{"formula": "orthorhombic CoZr2Hf", "sg": "Cmc21, no. 36", "xc": "DFT (r2SCAN)", "mean distance from Hf to its 2 nearest neighbours [Å]": 2.538}